Calculated properties

| Compound | Space group | Method | Remark | Result |
|---|---|---|---|---|
| CsHoCoSe3 | Cmcm | r2SCAN+rVV10 | 4f moments left out | magnetic moment per formula unit 0.00 μB |
| Sc3InO2 | Pmmn | r2SCAN+rVV10 | - | net magnetic moment 0.00 μB/formula unit |
| lithium gallium ditelluride | P3m1 | r2SCAN+rVV10 | - | magnetic moment 0.00 μB/formula unit |
| BaAgSb | I41md | r2SCAN+rVV10 | - | net moment per formula unit 0.00 μB |
| La4Y3Mg | P4/mmm | DFT (r2SCAN) | - | net moment per formula unit 1.30 μB |
| Mn2FeGa | P4/mmm | DFT (PBEsol) | other calculations of this phase find no net moment | total spin moment 5.58 μB per formula unit |
| BaZnCrO4 | P63 | DFT (PBE) | - | net moment m per formula unit 2.00 μ_B |
| ScMnPb | P-62m | N12 | another spin order may be lower | magnetic moment 2.32 μB/formula unit |
| K2Al2Sb2O7 | P-3m1 | hybrid DFT (HSE06) | - | total spin moment 0.00 μB per formula unit |
| Mg2Zr | P-3m1 | DFT (PBEsol) | - | magnetic moment per formula unit 0.00 μB |
| TaSeAt | F-43m | r2SCAN+rVV10 | - | net moment 0.00 μB/formula unit |
| NbVB | Fmmm | DFT (PBE) | - | magnetic moment 0.00 μB/formula unit |
| carlfriesite (CaTe3O8) | - | DFT (r2SCAN) | - | magnetic moment per formula unit 0.00 μB |
| dimagnesium diborate | P-1 | hybrid DFT (HSE06) | - | net magnetic moment 0.00 μB/formula unit |
| ScP3O9 | Cc | DFT (r2SCAN) | - | net moment per formula unit 0.00 μB |
| FeCoNiGa | F-43m | DFT (r2SCAN) | - | magnetic moment 5.4 μB/formula unit |
| U2VIr3 | P63/mmc | DFT (r2SCAN) | the magnetic order is undecided | magnetic moment per formula unit 4.35 μB |
| YBiGaAlO6 | P21 | DFT (r2SCAN) | - | total spin moment 0.00 μB per formula unit |
| Bi2Ru2O7 | Fd-3m | DFT (PBEsol) | - | magnetic moment 0.00 μB per formula unit |
| Co2Ni5Ir | I4/mmm | DFT (r2SCAN) | another spin order may be lower | total magnetic moment per formula unit 8.48 μB |
| Y2CuO2I3 | P21/m | r2SCAN+rVV10 | - | net moment m per formula unit 0.00 μ_B |
| KFeTi2O6 | P4/mmm | DFT (r2SCAN) | another spin order may be lower | magnetic moment 5.0 μB per formula unit |
| HgAl2Se2 | R-3m | r2SCAN+rVV10 | - | total spin moment per formula unit 0.00 μB |
| Mn3Al | Fm-3m | DFT (r2SCAN) | - | total magnetic moment 3.8 μB per formula unit |